{"formula": "Sc₆CoCu", "sg": "I4/mmm", "xc": "r²SCAN", "net spin moment [Bohr magnetons per atom]": 0.00}
{"formula": "MnCu₅Al", "sg": "P4/mmm", "case": "cell parameters taken from MnAu₅Al", "xc": "PBEsol", "net spin moment [Bohr magnetons per atom]": 0.00}
{"formula": "SrNi₂O₆", "sg": "P3̄1m", "case": "cell parameters taken from SrPt₂O₆", "xc": "rSCAN", "net spin moment [Bohr magnetons per atom]": 0.22}
{"formula": "B2 RuAl", "sg": "Pm3̄m", "xc": "revPBE", "net spin moment [Bohr magnetons per atom]": 0.00}
{"formula": "KAgFe₂Br₈", "sg": "P3̄", "xc": "r²SCAN+U+rVV10", "net spin moment [Bohr magnetons per atom]": 0.00}
{"formula": "C₁₈H₆Br₂Cl₆N", "sg": "P1̄", "xc": "r²SCAN+rVV10", "net spin moment [Bohr magnetons per atom]": 0.00}
{"formula": "ICl₃", "sg": "P2₁2₁2₁", "xc": "HSE06+D3", "net spin moment [Bohr magnetons per atom]": 0.00}
{"formula": "Sc2RhAl3", "sg": "P63/mmc", "xc": "r²SCAN", "net spin moment [Bohr magnetons per atom]": 0.06}